First-principles data

* rhombohedral Sc$_{3}$RhO$_{6}$ in R-3, gap: HSE06, wavelength: 589, thickness: 500: HSE06 (with PBE's spin-orbit coupling added) theoretical E$_{g}$^dir − E$_{g}$ (with SOC) 0.00 eV
* anti-CdCl2-type cesium monoxide in R-3m, gap: HSE06, wavelength: 589, thickness: 500: HSE06 (with PBE's spin-orbit coupling added) theoretical E$_{g}$^dir − E$_{g}$ (with SOC) 0.64 eV